Simulation summary

[PBEsol] As2 S1 Zn4 (P3m1): unit cell volume (7 atoms) = 158.3 Å³, volume per atom = 22.62 Å³
[r2SCAN+D4] Br4 O1 U1 (I4/m): unit cell volume (Z = 2) = 374.4 Å³, volume per atom = 31.20 Å³
[r2SCAN] Ca1 F6 Li1 Y1 (P3): volume of the conventional unit cell (9 atoms) = 102.5 Å³
[PBEsol] Zn4SSeTe2 (P3m1): unit cell volume = 194.1 Å³, number of atoms in the cell = 8
[r2SCAN+rVV10] Pt3 W1 (P63/mmc): volume of the unit cell (Z = 2) = 121.1 Å³
[PBE+D3(BJ)] In5Ga3Te3Se5 (Cm): conventional cell volume = 948.2 Å³, number of formula units Z = 2
[PET-MAD-S 1.6 (machine-learned potential)] In1 N4 Sc3 (Pm-3m): volume of the conventional unit cell = 93.25 Å³, number of formula units Z = 1
[r2SCAN+U] Cd1 F48 Mn23 (P1): volume of the conventional unit cell (72 atoms) = 936.0 Å³, volume per atom = 13.00 Å³
[PBE] Ge1 Si1 V1 (I4mm): unit cell volume = 83.41 Å³, number of atoms in the cell = 6
[PBEsol] Ca1 Ge2 Pt2 (I4/mmm): conventional cell volume = 186.5 Å³, number of formula units Z = 2
[r2SCAN] Nb2Si (Fddd): unit cell volume (Z = 16) = 782.4 Å³
[PBE] Ba3 Cr1 Dy1 S6 (R-3c): volume of the conventional unit cell (hexagonal axes) = 1693 Å³, number of atoms in the cell = 66, volume per atom = 25.65 Å³